{"formula": "RbLiFe2I8", "sg": "P-3", "xc": "HSE", "magnitude of the largest Fe magnetic moment within atomic spheres [μ_B]": 3.88, "magnitude of the largest I magnetic moment within atomic spheres [μ_B]": 0.13}
{"formula": "orthorhombic ZnMn2F6", "sg": "#58", "xc": "HSE", "magnitude of the largest Mn magnetic moment within atomic spheres [μ_B]": 4.25}
{"formula": "SnGeVO6", "sg": "P42nm", "xc": "HSE", "magnitude of the largest V magnetic moment within atomic spheres [μ_B]": 0.82}
{"formula": "monoclinic TlCo(SO4)2", "sg": "#12", "xc": "HSE", "magnitude of the largest Co magnetic moment within atomic spheres [μ_B]": 3.15}